Calculated properties

Ni2Rh4Sn2B [I4/mmm]
functional: DFT-r2SCAN
site moments (Ni): 0.34 μB
site moments (Rh): 0.10 μB

HfCrSi [P-62m]
functional: DFT-r2SCAN
site moments (Hf): -0.23 μB
site moments (Cr): 2.14 μB

CaMnCuC [P4/nmm]
functional: DFT-r2SCAN
site moments (Mn): 1.90 μB
site moments (C): -0.14 μB

NpPu4O10 [I4/m]
functional: r2SCAN+U
site moments (Np): 2.67 μB
site moments (Pu): 3.67 μB

Rb4La3NpSe8 [R-3m]
functional: r2SCAN+rVV10
site moments (Np): 3.74 μB

Mn2C [Pnnm]
functional: DFT-r2SCAN
site moments (Mn): 2.55 μB
site moments (C): -0.27 μB

Ce3NiSiS7 [P6_3]
functional: DFT-r2SCAN
site moments (Ce): 0.90 μB
site moments (Ni): -0.69 μB

Co3Si [Fm-3m]
functional: DFT-r2SCAN
site moments (Si): -0.04 μB

Ca3FeCl8 [C222]
functional: r2SCAN+U+rVV10
site moments (Fe): 3.62 μB

CeCo2As2 [I4/mmm]
functional: DFT-r2SCAN
site moments (Ce): -0.83 μB
site moments (Co): 1.19 μB
site moments (As): 0.03 μB

Ba2CuBr6 [P2_1/c]
functional: r2SCAN+rVV10
site moments (Cu): 0.50 μB

MnPd7As2 [I4/mmm]
functional: DFT-r2SCAN
site moments (Mn): 4.29 μB